Task: estimate the PET-MAD-S 1.6 (machine-learned potential) result for intermetallic CoAuSn (I4/mmm).
Answer: cell volume 204.8 Å³, number of atoms in the cell 12 and volume per atom 17.07 Å³

Q: What does SevenNet-0 (machine-learned potential) give for pyrite-type RuS2 (Pa-3)?
A: The cell volume (12 atoms) is 181.0 Å³.

Q: What does DFT-PBEsol give for AgLaO2 (silver lanthanum oxide) (P6_3/mmc)?
A: The unit cell volume (Z = 2) is 123.8 Å³.

Task: estimate the DFT (r2SCAN) result for GdTcSi (gadolinium technetium silicide) (P4/nmm).
Answer: unit cell volume (Z = 2) 121.0 Å³

Q: What does PET-OMAD-S (machine-learned potential) give for intermetallic CaAgIn10 (P6/mmm)?
A: The conventional cell volume is 330.4 Å³ and the number of formula units Z is 1.

Task: estimate the DFT (r2SCAN) result for defect chalcopyrite CdAl2S4 (I-4).
Answer: volume of the unit cell (14 atoms) 318.5 Å³

Q: What does DFT-PBE give for Ni2HfMnO6 (nickel hafnium manganese oxide) (R3) (remark: not the ground state)?
A: The unit cell volume (hexagonal axes, Z = 3) is 308.0 Å³.

Q: What does MACE-MPA-0 (machine-learned potential) give for intermetallic RuRh (P4/mmm)?
A: The volume of the conventional unit cell (2 atoms) is 28.12 Å³ and the volume per atom is 14.06 Å³.